Computed values

La3Fe2Si2N3 (space group I4/mmm) by r2SCAN => worst-axis ρ_0λ 89.3 ×10⁻¹⁶ Ω m², transport spin polarization 65 %
Ba3SrAu (space group Cm) by r2SCAN => worst-axis ρ_0λ 121 ×10⁻¹⁶ Ω m², transport spin polarization 6 %
Ca5In3 (space group P-62m) by r2SCAN => worst-axis ρ_0λ 100 ×10⁻¹⁶ Ω m²
ordered Mg2.5Zn0.5Rh2 (space group P4/mmm) by r2SCAN => worst-axis ρ_0λ 14.9 ×10⁻¹⁶ Ω m²
La6AsP2Te3 (space group C2/m) by r2SCAN+rVV10 => worst-axis ρ_0λ 40.3 ×10⁻¹⁶ Ω m²
BaOsH9 (space group P63/mmc) by r2SCAN => worst-axis ρ_0λ 198 ×10⁻¹⁶ Ω m²
SrPtGa3 (space group Cmcm) by r2SCAN => worst-axis ρ_0λ 25.3 ×10⁻¹⁶ Ω m²
NbRuRhIr (space group Pmmm) by r2SCAN => worst-axis ρ_0λ 8.93 ×10⁻¹⁶ Ω m²
La2ZrPt3Ge4 (space group P-4m2) by r2SCAN => worst-axis ρ_0λ 119 ×10⁻¹⁶ Ω m²
BaPd2In (space group R-3m) by r2SCAN => worst-axis ρ_0λ 50.9 ×10⁻¹⁶ Ω m²
Ag2ZnGa8 (space group C2/m) by r2SCAN => worst-axis ρ_0λ 17.5 ×10⁻¹⁶ Ω m²
TiCr2B2 (space group I4/mmm) by r2SCAN => worst-axis ρ_0λ 13.0 ×10⁻¹⁶ Ω m²
CuAl (space group Cm) by r2SCAN => worst-axis ρ_0λ 19.3 ×10⁻¹⁶ Ω m²
Ba2PdAu3Al4 (space group P-4m2) by r2SCAN => worst-axis ρ_0λ 28.9 ×10⁻¹⁶ Ω m²
Pd2AuSn4 (space group C2/m) by r2SCAN => worst-axis ρ_0λ 21.3 ×10⁻¹⁶ Ω m²
Hf2ZrNbN (space group P4/mmm) by r2SCAN => worst-axis ρ_0λ 12.6 ×10⁻¹⁶ Ω m²